Simulation summary

r²SCAN with HSE06's shift predicts that SiMgON glass (26.4 at.% Si, 13.6 at.% Mg, 47.4 at.% O and 12.6 at.% N) (remark: a learned potential made the glass) has a calculated Tauc-plot optical bandgap of 5.644 eV and a refractive index (633 nm) of 1.667.
r²SCAN with HSE06's shift predicts that Se-Ge-Te glass (32 at.% Ge and 16 at.% Te, balance Se) (remark: a learned potential made the glass; this method failed a lab check: Tauc gap, between like materials) has a calculated Tauc-plot optical bandgap of 1.31 eV.
r²SCAN with HSE06's shift gives amorphous Ge39Si10Te31Se20 (remark: a learned potential made the glass; this method failed a lab check: Tauc gap, between like materials) a calculated Tauc-plot optical bandgap of 0.783 eV.
r²SCAN with HSE06's shift gives tantalum hafnium zirconium oxide glass (Ta₀.₆₇Hf₀.₂₃Zr₀.₁O₂.₃₃₅) (remark: a learned potential made the glass) a calculated Tauc-plot optical bandgap of 4.702 eV and a refractive index (633 nm) of 2.121.
r²SCAN with HSE06's shift gives tantalum zirconium oxide glass (Ta₀.₆Zr₀.₄O₂.₃) (remark: a learned potential made the glass) a calculated Tauc-plot optical bandgap of 4.759 eV and a refractive index (633 nm) of 2.128.
r²SCAN with HSE06's shift predicts that amorphous Hf95Al5 oxide (remark: a learned potential made the glass) has a calculated Tauc-plot optical bandgap of 5.546 eV and a refractive index (633 nm) of 2.076.
r²SCAN with HSE06's shift gives SiMgSrBON glass (20.3 at.% Si, 9.4 at.% Mg, 8.5 at.% Sr, 2.4 at.% B, 53.4 at.% O and 5.9 at.% N) (remark: a learned potential made the glass) a calculated Tauc-plot optical bandgap of 5.87 eV and a refractive index (633 nm) of 1.644.
r²SCAN with HSE06's shift predicts that SiAlCaON glass (36.5 at.% Si, 2.9 at.% Al, 2.5 at.% Ca, 13.9 at.% O and 44.1 at.% N) (remark: a learned potential made the glass) has a calculated Tauc-plot optical bandgap of 4.738 eV and a refractive index (633 nm) of 1.923.
r²SCAN with HSE06's shift predicts that Al-Y-O glass (cation ratio Al:Y = 69:31) (remark: a learned potential made the glass) has a calculated Tauc-plot optical bandgap of 5.734 eV and a refractive index (633 nm) of 1.781.
r²SCAN with HSE06's shift gives tantalum lutetium aluminum oxide glass (Ta₀.₅₂Lu₀.₂₉Al₀.₁₉O₂.₀₂) (remark: a learned potential made the glass) a calculated Tauc-plot optical bandgap of 4.815 eV and a refractive index (633 nm) of 2.009.
r²SCAN with HSE06's shift gives Te-As-Sb glass (35 at.% As and 6 at.% Sb, balance Te) (remark: a learned potential made the glass; this method failed a lab check: Tauc gap, between like materials) a calculated Tauc-plot optical bandgap of 0.571 eV.
r²SCAN with HSE06's shift predicts that Ge-doped SiO₂ glass (17 cation % Ge) (remark: a learned potential made the glass) has a calculated Tauc-plot optical bandgap of 6.466 eV and a refractive index (633 nm) of 1.506.
r²SCAN with HSE06's shift gives Te-Si-Sb-Ag glass (23 at.% Si, 21 at.% Sb and 5 at.% Ag, balance Te) (remark: a learned potential made the glass; this method failed a lab check: Tauc gap, between like materials) a calculated Tauc-plot optical bandgap of 0.732 eV.
r²SCAN with HSE06's shift predicts that Ge-doped SiO₂ glass (22 cation % Ge) (remark: a learned potential made the glass) has a calculated Tauc-plot optical bandgap of 6.157 eV and a refractive index (633 nm) of 1.505.
r²SCAN with HSE06's shift gives amorphous Al83Zr17 oxide (remark: a learned potential made the glass) a calculated Tauc-plot optical bandgap of 5.622 eV and a refractive index (633 nm) of 1.798.
r²SCAN with HSE06's shift predicts that As-Se-Te glass (35 at.% Se and 25 at.% Te, balance As) (remark: a learned potential made the glass; this method failed a lab check: Tauc gap, between like materials) has a calculated Tauc-plot optical bandgap of 1.08 eV.
r²SCAN with HSE06's shift gives zirconium niobium zinc oxide glass (Zr₀.₆₂Nb₀.₃₁Zn₀.₀₇O₂.₀₈₅) (remark: a learned potential made the glass) a calculated Tauc-plot optical bandgap of 4.363 eV and a refractive index (633 nm) of 2.211.
r²SCAN with HSE06's shift predicts that amorphous Zr39Al34Ti27 oxide (remark: a learned potential made the glass) has a calculated Tauc-plot optical bandgap of 4.229 eV and a refractive index (633 nm) of 2.117.
r²SCAN with HSE06's shift gives amorphous Hf69La26Zr5 oxynitride with 7% N (remark: a learned potential made the glass) a calculated Tauc-plot optical bandgap of 4.549 eV and a refractive index (633 nm) of 2.104.
r²SCAN with HSE06's shift gives SiBON glass (25.1 at.% Si, 16.7 at.% B, 23.8 at.% O and 34.3 at.% N) (remark: a learned potential made the glass) a calculated Tauc-plot optical bandgap of 4.686 eV and a refractive index (633 nm) of 1.775.
r²SCAN with HSE06's shift gives zirconium magnesium oxide glass (Zr₀.₅₇Mg₀.₄₃O₁.₅₇) (remark: a learned potential made the glass) a calculated Tauc-plot optical bandgap of 5.387 eV and a refractive index (633 nm) of 2.007.
r²SCAN with HSE06's shift gives amorphous Ge31Te50S19 (remark: a learned potential made the glass; this method failed a lab check: Tauc gap, between like materials) a calculated Tauc-plot optical bandgap of 0.740 eV.
r²SCAN with HSE06's shift gives tantalum aluminum bismuth oxide glass (Ta₀.₅₉Al₀.₂₈Bi₀.₁₃O₂.₀₉) (remark: a learned potential made the glass) a calculated Tauc-plot optical bandgap of 4.620 eV and a refractive index (633 nm) of 2.008.
r²SCAN with HSE06's shift gives amorphous Sn60Zn27In13 oxide (remark: a learned potential made the glass) a calculated Tauc-plot optical bandgap of 2.122 eV and a refractive index (633 nm) of 2.081.
r²SCAN with HSE06's shift gives Te-Sb-Ge-As glass (12 at.% Sb, 11 at.% Ge and 6 at.% As, balance Te) (remark: a learned potential made the glass; this method failed a lab check: Tauc gap, between like materials) a calculated Tauc-plot optical bandgap of 0.549 eV.
r²SCAN with HSE06's shift predicts that Te-Ga-Sb glass (22 at.% Ga and 6 at.% Sb, balance Te) (remark: a learned potential made the glass; this method failed a lab check: Tauc gap, between like materials) has a calculated Tauc-plot optical bandgap of 0.828 eV.
r²SCAN with HSE06's shift gives amorphous Si95Y5 oxynitride with 70% N (remark: a learned potential made the glass) a calculated Tauc-plot optical bandgap of 4.783 eV and a refractive index (633 nm) of 1.914.
r²SCAN with HSE06's shift predicts that amorphous Sb41Te30S29 (remark: a learned potential made the glass; this method failed a lab check: Tauc gap, between like materials) has a calculated Tauc-plot optical bandgap of 0.963 eV.
r²SCAN with HSE06's shift gives amorphous Sb25Ge11Te37Se27 (remark: a learned potential made the glass; this method failed a lab check: Tauc gap, between like materials) a calculated Tauc-plot optical bandgap of 0.874 eV.
r²SCAN with HSE06's shift gives S-Ge-Se glass (32 at.% Ge and 31 at.% Se, balance S) (remark: a learned potential made the glass; this method failed a lab check: Tauc gap, between like materials) a calculated Tauc-plot optical bandgap of 1.832 eV.
r²SCAN with HSE06's shift gives titanium zirconium magnesium oxide glass (Ti₀.₆Zr₀.₂₈Mg₀.₁₂O₁.₈₈) (remark: a learned potential made the glass) a calculated Tauc-plot optical bandgap of 4.194 eV and a refractive index (633 nm) of 2.290.
r²SCAN with HSE06's shift predicts that hafnium silicon titanium aluminum oxide glass (Hf₀.₅₇Si₀.₂₃Ti₀.₁₃Al₀.₀₇O₁.₉₆₅) (remark: a learned potential made the glass) has a calculated Tauc-plot optical bandgap of 4.459 eV and a refractive index (633 nm) of 1.945.